DFT results

Q: What does DFT (r2SCAN) give for Mg12ZnGa3 (P4/mmm)?
A: The cell volume V (Z = 1) is 319.7 Å³.

Task: estimate the r2SCAN+U+rVV10 result for tetragonal Rb₂AgFeCl₆ (I4/m, no. 87).
Answer: cell volume V (20 atoms) 510.6 Å³

Q: What does DFT (PBEsol) give for tetragonal Ta₂RuCu (I4/mmm, no. 139)?
A: The cell volume V (8 atoms) is 119.7 Å³.

Q: What does DFT (PBEsol) give for CsNaO (P4/nmm)?
A: The cell volume V (Z = 2) is 126.6 Å³.

Q: What does AM05 give for body-centered cubic Mo?
A: The cell volume V (2 atoms) is 30.69 Å³.

Q: What does MACE-MPA-0+D3(BJ) (machine-learned potential) give for monoclinic Ga₆PAs₅ (Cm, no. 8)?
A: The cell volume V (Z = 2) is 537.1 Å³.

Q: What does r2SCAN+rVV10 give for Cd17Te2 (P321)?
A: The cell volume V is 466.8 Å³ and the number of atoms in the cell is 19.

Task: estimate the r2SCAN+rVV10 result for triclinic FeC₆H₂O₄N₂·2H₂O (P1̄, no. 2).
Answer: cell volume V (21 atoms) 191.1 Å³

Task: estimate the r2SCAN+rVV10 result for monoclinic Pd₃AgBi (Cm, no. 8).
Answer: cell volume V 170.8 Å³ and number of atoms in the cell 10

Q: What does PET-MAD-S 1.6 (machine-learned potential) give for orthorhombic HgZn₃SeTe₃ (Amm2, no. 38)?
A: The cell volume V is 459.7 Å³, the number of formula units Z is 2 and the volume per atom is 28.73 Å³.

Q: What does DFT-LDA give for trigonal Mg₆Ir₂Rh (P3̄m1, no. 164)?
A: The cell volume V is 142.0 Å³, the number of formula units Z is 1 and the volume per atom is 15.78 Å³.

Q: What does DFT (PBEsol) give for Mg3HgS2Se2 (Pmm2)?
A: The cell volume V is 199.4 Å³, the number of formula units Z is 1 and the volume per atom is 24.92 Å³.

Task: estimate the DFT (PBEsol) result for B2 TiZn.
Answer: cell volume V (2 atoms) 29.77 Å³

Task: estimate the DFT-LDA result for AgSnBi (I4mm).
Answer: cell volume V 143.5 Å³ and number of formula units Z 2

Task: estimate the r2SCAN+rVV10 result for rhombohedral PtTe (R3̄m, no. 166).
Answer: cell volume V (hexagonal axes) 275.0 Å³ and number of formula units Z 6

Q: What does r2SCAN+rVV10 give for trigonal Sn₆SSeTe₄ (P3m1, no. 156)?
A: The cell volume V is 355.7 Å³ and the number of atoms in the cell is 12.

Q: What does hybrid DFT (HSE06) give for trigonal Sr₃Zr₂PbO₉ (P3̄m1, no. 164)?
A: The cell volume V is 216.2 Å³, the number of formula units Z is 1 and the volume per atom is 14.42 Å³.

Task: estimate the hybrid DFT (HSE06) result for monoclinic Ga₄Al₂O₉ (C2/m, no. 12).
Answer: cell volume V 611.4 Å³ and number of atoms in the cell 60

Task: estimate the DFT (r2SCAN) result for orthorhombic InZr₂TiN₅ (Pnma, no. 62).
Answer: cell volume V 453.2 Å³ and number of atoms in the cell 36

Task: estimate the DFT (PBE) result for orthorhombic CaCoH₅ (Immm, no. 71).
Answer: cell volume V 117.2 Å³, number of atoms in the cell 14 and volume per atom 8.370 Å³

Task: estimate the PET-OMat-S (machine-learned potential) result for Ag2As2S3TeSe2 (Cm).
Answer: cell volume V 558.3 Å³, number of atoms in the cell 20 and volume per atom 27.91 Å³

Task: estimate the r2SCAN+rVV10 result for trigonal Hf₂WSe₃Te₃ (P3m1, no. 156).
Answer: cell volume V (9 atoms) 235.6 Å³

Task: estimate the DFT (r2SCAN) result for hexagonal HfZrCSe (P6₃mc, no. 186).
Answer: cell volume V (Z = 2) 129.4 Å³

Q: What does DFT (PBEsol) give for monoclinic La₈AsP₂NS₃ (C2/m, no. 12)?
A: The cell volume V is 800.9 Å³ and the number of atoms in the cell is 30.

Task: estimate the DFT (PBEsol) result for rhombohedral Ag₂TaNbO₆ (R3, no. 146).
Answer: cell volume V (hexagonal axes) 359.0 Å³ and number of formula units Z 3

Q: What does DFT (r2SCAN) give for orthorhombic TiFe₆Al₆ (Immm, no. 71)?
A: The cell volume V is 348.9 Å³ and the number of atoms in the cell is 26.

Q: What does SevenNet-l3i5 (machine-learned potential) give for monoclinic Sr₄NbSb₃O₁₄ (Cm, no. 8)?
A: The cell volume V (Z = 2) is 640.6 Å³.

Task: estimate the DFT (r2SCAN) result for MgIn2 (Immm).
Answer: cell volume V 143.9 Å³ and number of atoms in the cell 6

Q: What does r2SCAN+rVV10 give for monoclinic Mn₂PtSe₆ (C2/m, no. 12)?
A: The cell volume V (18 atoms) is 397.1 Å³.

Task: estimate the PET-OMat-S (machine-learned potential) result for Pt2BiP3 (P21).
Answer: cell volume V 220.1 Å³, number of formula units Z 2 and volume per atom 18.35 Å³

Task: estimate the PET-OMat-S (machine-learned potential) result for orthorhombic CrTaO₄ (Cmmm, no. 65).
Answer: cell volume V 135.4 Å³ and number of formula units Z 2

Q: What does vdW-DF-cx give for hexagonal GeS₂ (P6₃mc, no. 186)?
A: The cell volume V (6 atoms) is 117.1 Å³.